Calculated properties

formula  symmetry  functional  remark  magnetic moment [μB/formula unit]
BaSm2S4  Pnma  r2SCAN+rVV10  4f moments left out  0.00